Calculated properties

Ni1 Pd4 Sr1 (P6̄m2), (101̄0) face | r2SCAN | E_surf 1.34 J m-2
C₄H₆CuO₆ (P2₁/c) | r²SCAN+rVV10 | interlayer distance in the bulk crystal 4.70 Å | shortest interlayer contact 1.58 Å
YbCu4In (F-43m) | r2SCAN | Re(ε) at 633 nm 12 | imaginary dielectric function ε_2(633 nm) 36
Al1 Cr6 Si1 (Pm3̄) | r2SCAN | EFG asymmetry parameter η at the Si site 0.00
In1 Mg2 S6 U1 (R3) | r2SCAN | electron eff. mass (ab plane) 1.9 m0 | electron effective mass along c 1.2 m0
Ba3 Rh1 Zn3 (C2/m) | r2SCAN | bulk modulus B_0 25 GPa
As2 Eu1 Hf1 O8 (C2) | r²SCAN shifted to the HSE06 gap | index of refraction along a at a wavelength of 589 nm 1.92 | n (E ∥ b, λ = 589 nm) 2.03 | refractive index n in the crystallographic c direction at λ = 589 nm 2.11
As1 Ge2 P3 Zn2 (C2) | r2SCAN | NLO coefficient d_powder 86.4 pm/V | largest second-harmonic generation d coefficient for all-parallel polarisations 123 pm/V | nonlinear optical Miller delta δ_M 0.083 pm/V
CmHPo (P6̄m2) | r2SCAN | electron eff. mass (ab plane) 0.45 m0 | electron effective mass along c 1.1 m0
Ca1 O7 Si2 Ti1 (C2) | r2SCAN | largest squared electromechanical coupling factor for thickness-shear vibration 26.7 % | highest transverse thin-film piezoelectric coefficient e_31,f 3.04 C/m2 | maximum harvesting FOM (e_31,f)²/(ε_0ε_r) 45.3 GPa
YNiZn4 (P63/mmc) | r2SCAN | density 7.20 g/cm3 | energy above the lowest-energy combination of other phases 1 meV per atom | crystal binding energy relative to isolated atoms 2.83 eV per atom | D(E_F) 0.54 per eV per atom
TiIrCuAl (F-43m), neutral Ti-on-Al antisite, 32-atom cell, from the pure elements | HSE06 (remark: doubtful: it includes the strain energy of another functional's geometry) | ΔE_f 0.48 eV
I4/mcm TlInTe2(110) on I4/mcm KInTe2(110), fit 2 | r²SCAN+rVV10 with HSE06 band edges | band offset VBM(TlInTe₂) − VBM(KInTe₂) 0.589 eV | band offset CBM(TlInTe₂) − CBM(KInTe₂) -0.108 eV
Rb2LaYTe4 (P2/m) | r²SCAN+rVV10 shifted to the HSE06 gap | calculated excess of the optical onset over the energy gap 0.60 eV | threshold energy for direct absorption of 10 per micrometer 2.86 eV | optical absorption coefficient for vertical transitions at a wavelength of 589 nm 0.00 per μm | photovoltaic efficiency limit of a 0.5 μm film from direct optical transitions 7.3 %
In1 Pt2 Zn1 (P4/mmm) | r2SCAN | electron occupation of the 5d subshell per platinum atom 9.2 | centroid of the occupied Pt 5d PDOS (E_F = 0) -3.71 eV | electron occupation of the 3d subshell per zinc atom 10 | centroid of the occupied Zn 3d PDOS (E_F = 0) -7.66 eV | electron occupation of the 5s subshell per indium atom 1.0 | centroid of the occupied In 5s PDOS (E_F = 0) -7.52 eV
F6 Sc1 Tl1 (R3̄), P = 10 GPa | HISS | volume 12.5 Å³/atom
Cu1 Na1 Te1 (P4/nmm) | HSE06 | calculated bandgap 1.68 eV
AgHf2(PO4)3 (R-3c) | r2SCAN | electron eff. mass (ab plane) 0.82 m0 | electron effective mass along c 0.74 m0
Cs1 O12 P3 U2 (P2₁/c) | r²SCAN+U | total magnetic moment per atom 0.22 μ_B/atom
Pa1 Sb4 Sc1 Sr2 (P2/m) | r²SCAN+rVV10 | closest Sc–Sb contact distance 3.00 Å | closest Pa–Sb contact distance 3.03 Å | closest Sr–Sb contact distance 3.31 Å
Co8 Fe1 Ir2 (C2/m) | r2SCAN | m(Fe) 3.02 μB | m(Ir) 0.69 μB
In3 Pd2 (P3̄m1), (0001) plane strained biaxially by -1.6% | HSE03 | softest optical mode frequency at q = 0 (negative if unstable) 91.42 1/cm
Ba1 La2 Mn1 Se5 (I4/mcm) | r²SCAN+rVV10 | stiffness matrix element C11 85.9 GPa | stiffness matrix element C12 38.8 GPa | stiffness matrix element C13 34.2 GPa | stiffness matrix element C33 90.1 GPa | stiffness matrix element C44 25.4 GPa | stiffness matrix element C66 32.5 GPa
La2Rh4PdGe3 (P-4m2) | r2SCAN | R(450 nm) 47 % | R(550 nm) 53 % | R(633 nm) 56 % | R(650 nm) 56 %